Calculated properties

With r²SCAN+U, we obtain for SrCo2(AsO4)2 in P-1 an average electron effective mass of 0.50 m0.
With r²SCAN+U+rVV10, we obtain for VBr2·2H2O in C2/m an average electron effective mass of 1.70 m0.
Calculations on Tl2PbThSe4 in P2/m with r²SCAN+rVV10 yield an average electron effective mass of 0.35 m0.
Calculations on Fr2KCrH6 in Fm-3m with r2SCAN meta-GGA yield an average electron effective mass of 2.00 m0.
Calculations on Rb2AgZrOF5 in I4mm with r²SCAN+D3(BJ)-ATM yield an average electron effective mass of 0.56 m0.
Calculations on CsIn4Cl5 in C2/m with r²SCAN+rVV10 yield an average electron effective mass of 0.77 m0.
With r²SCAN+rVV10, we obtain for ZrIBr in P21/m an average electron effective mass of 0.81 m0.
Calculations on NH4HF2 in Pmna with r²SCAN+rVV10 yield an average electron effective mass of 0.56 m0.
Calculations on Sr3MgFe2O9 in P3m1 with r2SCAN meta-GGA yield an average electron effective mass of 0.59 m0.
With r2SCAN meta-GGA, we obtain for In3Ga4AlP8 in Pm (shear strain of +4.5% between the [100] and [010] directions) an average electron effective mass of 0.15 m0.
Calculations on C4H2O4N2 in P2_1/c with r²SCAN+rVV10 yield an average electron effective mass of 2.10 m0.
With HSE06+D3, we obtain for C3H5ClN2S in P2_1/c (remark: doubtful) an average electron effective mass of 4.54 m0.
With TASK, we obtain for Ga5Al3Se5S3 in P3m1 (P = 6 GPa) an average electron effective mass of 0.71 m0.
With r²SCAN+U+rVV10, we obtain for Fr2WBr6 in Fm-3m an average electron effective mass of 14.00 m0.
With r²SCAN+rVV10, we obtain for thallium(I) triiodide in Pnma an average electron effective mass of 1.10 m0.
Calculations on Na2NiOsO6 in P2_1/c with r²SCAN+U yield an average electron effective mass of 2.70 m0.
Calculations on SnPb5SiO8 in Imm2 with r2SCAN meta-GGA yield an average electron effective mass of 0.48 m0.
Calculations on antimony tritelluride in C2/m with r²SCAN+rVV10 yield an average electron effective mass of 0.18 m0.
Calculations on RbCaBiBr6 in P312 with r²SCAN+rVV10 yield an average electron effective mass of 1.10 m0.
Calculations on Y3TaO7 in P-1 with r2SCAN meta-GGA yield an average electron effective mass of 2.00 m0.
With r²SCAN+rVV10, we obtain for C12H17BO4S in P-1 an average electron effective mass of 30.00 m0.
With r2SCAN meta-GGA, we obtain for FeZrTe in F-43m an average electron effective mass of 1.40 m0.
Calculations on Cs3SbS4·H2O in P21/c with r²SCAN+rVV10 yield an average electron effective mass of 1.10 m0.
Calculations on Ca2ScWO6 in C2/m with r²SCAN+U yield an average electron effective mass of 1.00 m0.
Calculations on C22H12Se2 in P1 with rVV10 (remark: doubtful) yield an average electron effective mass of 2.11 m0.
Calculations on RbBrF2 in P6_3/mmc with DFT-LDA yield an average electron effective mass of 0.98 m0.
With r2SCAN meta-GGA, we obtain for Ir3Si7 in Im-3m an average electron effective mass of 0.35 m0.
Calculations on C15H17N3O3 in P-1 with r²SCAN+rVV10 yield an average electron effective mass of 33.00 m0.
In experiments on TiO2 (anatase, I41/amd), the electron mass is 1 m_e (smallest effective mass, slightly oxygen-deficient). With DFT (PBEsol), we obtain for brookite TiO2 in Pbca an average electron effective mass of 1.40 m0.
Calculations on Ag2PbMo2O8 in R-3m with OFR2 yield an average electron effective mass of 1.31 m0.
Calculations on Na3CeSb2S6 in C2/m with r2SCAN meta-GGA yield an average electron effective mass of 1.80 m0.
Calculations on Mg2Pb3S4Se in R-3m with DFT (PBEsol) yield an average electron effective mass of 0.29 m0.